Computed values

- Sc3Sn [I4/mmm]: DFT-r2SCAN nearest neighbours (Sc–Sc) 3.06 Å, nearest neighbours (Sc–Sn) 3.06 Å
- Pd2HfF8 [C2/m]: r2SCAN shifted to the HSE06 gap refractive index at 589 nm (along b) 1.65, refractive index at 589 nm (nearly perpendicular to the bc plane) 1.66, refractive index at 589 nm (at 4° from c) 1.92
- Ho3Rh3Ga8 [Immm]: DFT-r2SCAN (remark: 4f moments left out) net magnetic moment 0.00 μB per atom
- CsRbCeBr6 [P-31c]: r2SCAN+rVV10 band centre from the valence band top (filled shells, Ce 4f) -0.63 eV, electrons per atom (filled shells, Br 4p) 5.4, band centre from the valence band top (filled shells, Br 4p) -0.94 eV
- Ti2Zr4B3C [C2]: PET-OMAD-S (machine-learned potential) lowest optical phonon at the zone centre (negative if imaginary) 154.9 cm⁻¹
- film of orthorhombic ThSe2(100) on tetragonal InGaSb2(001) [zincblende (100)]: r2SCAN+rVV10 with HSE06 band edges valence offset (film less substrate) -1.42 eV, conduction offset (film less substrate) -0.48 eV
- InAlGa2TeSe3 [Cm], (100) in-plane biaxial strain of +1.6%: r2SCAN+D3(BJ) lattice constant a 16.77 Å, lattice constant b 3.952 Å, lattice constant c 6.851 Å, density 4.765 g/cm³, mean distance to the nearest neighbour 2.533 Å, shortest distance from In to its first shell of neighbours 2.583 Å
- Cu2TlGaS4 [I-4]: DFT-PBEsol volume 19.9 Å³ per atom